Calculated properties

## GaPd6Sc5 (Immm)
r²SCAN results
ΔH_f: -0.87 eV atom⁻¹

## Au3In4 (C2/m)
PBEsol results
ΔH_f: -0.23 eV atom⁻¹

## InAl2B2As5 (Imm2)
LDA results
ΔH_f: -0.07 eV atom⁻¹

## AgLi2Sb (F-43m)
r²SCAN results
ΔH_f: -0.51 eV atom⁻¹

## CsLaSTe (R3m)
RPA@r²SCAN results
ΔH_f: -1.90 eV atom⁻¹

## Zn3Be2O5 (P21/c)
r²SCAN results
ΔH_f: -2.11 eV atom⁻¹

## Cu3O6Ru (R-3)
r²SCAN results
ΔH_f: -0.76 eV atom⁻¹

## Ba9CaSr2 (P4/mmm)
r²SCAN results
ΔH_f: -0.01 eV atom⁻¹

## TeSO5 (P-1)
r²SCAN+rVV10 results
ΔH_f: -1.26 eV atom⁻¹

## Ba2LiNS (P4/mmm)
r²SCAN+D3(BJ) results
ΔH_f: -1.29 eV atom⁻¹

## calcium scandate (Pnma)
SCAN results
ΔH_f: -3.73 eV atom⁻¹

## AlGaInN5Sc2 (Cm)
RPA@r²SCAN results
ΔH_f: -1.04 eV atom⁻¹

## Al2Ni (Fm-3m)
r²SCAN results
ΔH_f: -0.45 eV atom⁻¹

## B3N2Sb (P3m1)
LDA results
remark: doubtful: it includes the strain energy of another functional's geometry
ΔH_f: -0.09 eV atom⁻¹

## CuMg14NiO16 (Pmmm)
r²SCAN+U results
ΔH_f: -2.79 eV atom⁻¹

## Ca3In4Mg7 (C2/m)
r²SCAN results
ΔH_f: -0.30 eV atom⁻¹

## MgSr5 (P-62m)
MACE-MPA-0 (machine-learned potential) results
ΔH_f: 0.05 eV atom⁻¹

## Ge3Zr2 (Immm)
r²SCAN results
ΔH_f: -0.66 eV atom⁻¹

## ordered Mg1.75Cd0.25Si (P-43m)
PET-OMAD-S (machine-learned potential) results
ΔH_f: -0.12 eV atom⁻¹

## AuBa2Bi (Fm-3m)
rSCAN results
remark: doubtful: it includes the strain energy of another functional's geometry
ΔH_f: -1.00 eV atom⁻¹

## CdInKMgS2Se2 (C2)
PBEsol results
ΔH_f: -0.86 eV atom⁻¹

## TaAu2Cu (P4/mmm)
HSE06 results
remark: doubtful: it includes the strain energy of another functional's geometry
ΔH_f: -0.04 eV atom⁻¹

## Ag3Au3Sn2 (Pmn21), (2,2) superlattice
r²SCAN results
ΔH_f: 0.01 eV atom⁻¹

## Ba2FeNb3O12Rb2 (R3m)
r²SCAN+U results
ΔH_f: -2.85 eV atom⁻¹